PBEsol run on CsYCdBr6 [P312] finished: conventional cell volume (9 atoms) = 356.1 Å³, volume per atom = 39.56 Å³